First-principles data

## NbRhS4 in Pmn21
r²SCAN+rVV10 results
electron mass within layers: 1.0 m_e
electron density of states mass: 1.9 m_e
effective density of conduction states at 300 K: 6.5e+19 per cm³
distance to the next conduction band: 0.00 eV
hole mass: 2.2 m_e
hole mass within layers: 1.6 m_e

## Bi2O2(SO4) in C2/c
r2SCAN results
bulk modulus: 92 GPa

## CaVSi4O11 in Pna21
r²SCAN+U shifted to the HSE06 gap results
refractive index at 589 nm (along a): 1.53
refractive index at 589 nm (along b): 1.53
refractive index at 589 nm (along c): 1.58

## Sr3Ni2Zn2P4 in P-3m1
r2SCAN results
electrons per atom (filled shells, Ni 3d): 9.0
band centre from the Fermi level (filled shells, Ni 3d): -1.45 eV
electrons per atom (filled shells, Zn 3d): 10
band centre from the Fermi level (filled shells, Zn 3d): -7.20 eV
electrons per atom (filled shells, P 3p): 4.6
band centre from the Fermi level (filled shells, P 3p): -2.82 eV

## CaInGeH in P3m1
HSE06 results
formation energy: -0.33 eV per atom

## Sb2F7 in P21/m
r²SCAN+rVV10 results
elastic constant (C11): 41.1 GPa
elastic constant (C12): 8.9 GPa
elastic constant (C13): 13.8 GPa
elastic constant (C22): 63.7 GPa
elastic constant (C23): 16.6 GPa
elastic constant (C33): 60.0 GPa

## NpCl4F in I4/m, Mössbauer hyperfine parameters of 237Np
r²SCAN+rVV10 results
isomer shift against NpAl2 (Np): -25 mm/s

## Li2Sr2PuN4 in C2/m
HSE06 results
calculated least direct gap: 1.72 eV

## Y4CN in Imma
r2SCAN results
resistivity at 300 K (a): 56 μΩ cm
resistivity at 300 K (b): 51 μΩ cm
resistivity at 300 K (c): 54 μΩ cm

## Zn2SnO4(011) in Pnma
r2SCAN results
surface energy: 0.78 J/m²

## MnAl3 in P42/mnm
PET-OMat-S (machine-learned potential) results
volume: 16.2 Å³ per atom

## tau-boride Ti3Co20B6
r2SCAN results
formation energy: -0.27 eV per atom

## AlN in R-3c
r2SCAN results
shear modulus: 21 GPa
Young's modulus: 58 GPa
measured: AlN (P63mc): shear modulus 137 GPa (ceramic, 298 K, hot-pressed), Young's modulus 350 GPa (typical value)

## BaAgZn2Ga in Imm2
r2SCAN results
shear modulus: 19.3 GPa
Young's modulus: 51.5 GPa
Poisson ratio: 0.33
density: 6.55 g/cm³
hydrostatic bulk modulus: 51.8 GPa
universal anisotropy index: 1.2

## Rb3As in P63/mmc, n-type conduction
r²SCAN + SOC results
remark: The undoped crystal's own electrons and holes change the coefficient by 10 μV/K or more up to 10¹⁸ per cm³ at 300 K, up to 10¹⁹ at 600 K and up to 10¹⁹ at 900 K, and the second set's often at heavier doping and lower temperature too. Those values hang on the gap, and on giving electrons and holes the same relaxation time. r2SCAN usually makes a gap too narrow. HSE06 gives these bands a gap of 0.39 eV
Seebeck coefficient at 900 K (doping 1e+18 per cm³): -127 μV/K
Seebeck coefficient at 900 K (doping 1e+19 per cm³): -126 μV/K
Seebeck coefficient at 900 K (doping 1e+20 per cm³): -87 μV/K

## GaSb, vacant Sb site (Vac(Sb))
r²SCAN+rVV10 with HSE06 band edges results
remark: further charges may be stable
unpaired electrons (charge +1): 0.00
unpaired electrons (charge -1): 0.00
unpaired electrons (charge -2): 1
unpaired electrons (charge -3): 0.00

## MgNi2Bi4 in Cmcm
r²SCAN+rVV10 results
bulk modulus: 42 GPa

## BaZrF6 in R-3m
r²SCAN + SOC results
valence spin splitting: 0.00 meV
valence spin splitting coefficient α: 0.00 eV Å
conduction spin splitting: 0.00 meV
conduction spin splitting coefficient α: 0.00 eV Å

## amorphous In67Ga33 oxide
r²SCAN+rVV10 results
remark: a learned potential made the glass
density: 6.365 g/cm³
Young's modulus: 101.299 GPa
mean coordination of the cations: 5.225
mean bond length: 2.080 Å
formation energy: -1.838 eV/atom

## KSb4F13 in I-4
r2SCAN results
remark: signs depend on the cell's orientation
piezoelectric stress coefficient (e14): -0.15 C/m²
piezoelectric stress coefficient (e15): -0.29 C/m²
piezoelectric stress coefficient (e31): -0.29 C/m²
piezoelectric stress coefficient (e36): 0.23 C/m²

## MoI6 in R-3, at p = 8 GPa
r²SCAN+rVV10 results
density of states within about 0.2 eV of the Fermi level: 0.511 states/eV per atom

## V4GaSn in P4/mmm
r2SCAN results
mean Bader charge (V): 0.37 e
mean Bader charge (Ga): -0.74 e
mean Bader charge (Sn): -0.72 e

## Cd4HgZnTe6 in P3m1
r2SCAN results
remark: without LO-TO splitting
highest zone-center phonon: 181 cm⁻¹

## YNiIr2Si2 in Imma
r2SCAN results
states at Fermi level with spin-orbit coupling: 0.31 per eV per atom
cohesive energy with spin-orbit coupling: 6.08 eV/atom

## MgFe2Pd9 in P4/mmm
r2SCAN results
log moment slope with log volume: 0.19
hydrostatic bulk modulus: 168 GPa

## Ag2In2TeSe3(001) in C2
r²SCAN+rVV10 results
surface energy: 0.43 J/m²

## Rb2NaHoF6 in I4/m, substitutional Mg impurity at the Na site (Mg(Na))
r²SCAN with HSE06 band edges results
remark: further charges may be stable
unpaired electrons (charge +1): 0.00
unpaired electrons (charge 0): 1

## In2SbAs in P-4m2, +1% uniaxial deformation along [110], cell otherwise fixed
PBEsol results
energy relative to the unstrained cell: 0.592 meV/atom
uniaxial stress, positive in tension: 0.640 GPa

## wurtzite ZnO in P63mc, Pd on Zn's site
HSE06 results
transition level above valence band (+1/0): 1.21 eV
transition level below conduction band (+1/0): 1.31 eV
transition level above valence band (0/-1): 2.45 eV
transition level below conduction band (0/-1): 0.08 eV

## Ba2N2F in C2/c
r2SCAN results
rms displacement at 298 K (F, a): 0.136 Å
rms displacement at 298 K (F, b): 0.159 Å
rms displacement at 298 K (F, c): 0.145 Å

## Zr2V3Ge4 in Pnma
r2SCAN results
formation energy: -0.67 eV per atom

## SrCaMg2F8 in I-4, F vacancy
DD-RSH-CAM results
remark: From another starting structure this defect rearranged the whole cell, so a lower form exists, its energies are upper limits, and its levels may be wrong
transition level above valence band (+1/0): 10.76 eV
transition level below conduction band (+1/0): 2.71 eV
transition level above valence band (0/-1): 10.80 eV
transition level below conduction band (0/-1): 2.68 eV